First-principles data

When BiMn5Te8 (P3m1) is calculated with r2SCAN+rVV10, the unit cell volume (28 atoms) is 759.6 Å³.
When Sc₃IrIn₂ (Cmmm) is calculated with r2SCAN, the unit cell volume is 488.6 Å³ and the number of formula units Z is 4.
We ran HSE06 on Ca₄GeTe₂S₃ (C2) and found that its unit cell volume (20 atoms) is 534.7 Å³.
When MnAuF₆ (C2/c) is calculated with r2SCAN+U, the unit cell volume (Z = 4) is 431.7 Å³ and the volume per atom is 13.49 Å³.